We ran DFT-r2SCAN on WO3 in R-3c and found that its unit cell volume (hexagonal axes, Z = 6) is 313.2 Å³ and its volume per atom is 13.05 Å³.
We ran DFT-PBEsol on Sc2HfTe4 in Cmmm and found that its unit cell volume is 373.5 Å³, its number of formula units Z is 2 and its volume per atom is 26.68 Å³.
When YRuH6 in C2/m is calculated with DFT-PBEsol, the unit cell volume is 121.4 Å³ and the number of formula units Z is 2.
When tetragonal Al₂Ga₄P₃Sb₃ in P4̄m2, #115 is calculated with DFT-PBE, the unit cell volume (Z = 1) is 301.9 Å³.